Formula  Symmetry  Functional  Result
Ho₂CN₂O₂  #164  r²SCAN  unit cell volume (Z = 1) 96.68 Å³
GaNaFr₂F₆  #225  HSE06  unit cell volume 706.6 Å³; number of atoms in the cell 40
KMgCl3  Pm-3m  SevenNet-l3i5 (machine-learned potential)  unit cell volume 126.8 Å³; number of atoms in the cell 5; volume per atom 25.37 Å³
B1 rubidium hydride  -  vdW-DF3-opt2  unit cell volume (8 atoms) 208.6 Å³
Mn₂BeCs₂Te₄  #132  r2SCAN+rVV10  unit cell volume (Z = 2) 608.2 Å³; volume per atom 33.79 Å³
AlAuZr  #216  MS2  unit cell volume (Z = 4) 246.2 Å³
wurtzite gallium phosphide  #186  PBE  unit cell volume (Z = 2) 83.35 Å³; volume per atom 20.84 Å³
K₄Na₂SbBi  #187  PET-MAD-S 1.6 (machine-learned potential)  unit cell volume (8 atoms) 310.5 Å³
Al4P2NAs  Pm  GFN1-xTB (tight binding)  unit cell volume (Z = 1) 153.5 Å³; volume per atom 19.19 Å³
Sn5MgO6  P4mm  LDA  unit cell volume 200.6 Å³; number of atoms in the cell 12
Al₄Pt₆CaSr  #191  PBEsol  unit cell volume 212.4 Å³; number of formula units Z 1; volume per atom 17.70 Å³
ZrTaPd2Si4  Pm  PBEsol  unit cell volume (8 atoms) 124.6 Å³